Calculated properties

1. La2OSeF2 (R-3m): r²SCAN effective longitudinal optical phonon frequency 44 meV
2. CuYSrS<sub>3</sub> (No. 11): r²SCAN effective longitudinal optical phonon frequency 35 meV
3. AlPSe<sub>4</sub> (No. 112): r2SCAN+rVV10 and r2SCAN effective longitudinal optical phonon frequency 35 meV
4. Mg<sub>3</sub>Cs<sub>4</sub>H<sub>10</sub> (No. 64): r²SCAN effective longitudinal optical phonon frequency 83 meV
5. PbSnP<sub>2</sub>O<sub>8</sub> (No. 14): r²SCAN effective longitudinal optical phonon frequency 42 meV
6. MgCu<sub>2</sub>SiSeS<sub>3</sub> (No. 8): r²SCAN effective longitudinal optical phonon frequency 44 meV
7. MgCu<sub>2</sub>SiSe<sub>3</sub>S (No. 8): r²SCAN effective longitudinal optical phonon frequency 38 meV
8. NiMgCaH<sub>4</sub> (No. 198): r²SCAN effective longitudinal optical phonon frequency 33 meV
9. PdMgO<sub>3</sub> (No. 161): r²SCAN effective longitudinal optical phonon frequency 72 meV
10. Aurivillius-phase W<sub>2</sub>Bi<sub>2</sub>O<sub>9</sub> (No. 60): r²SCAN effective longitudinal optical phonon frequency 56 meV
11. tetradymite Bi<sub>2</sub>Te<sub>2</sub>S: r2SCAN+rVV10 and r2SCAN effective longitudinal optical phonon frequency 21 meV
12. Cd2OS (Cmc21): r²SCAN effective longitudinal optical phonon frequency 41 meV
13. SrLiN (No. 131): r²SCAN effective longitudinal optical phonon frequency 54 meV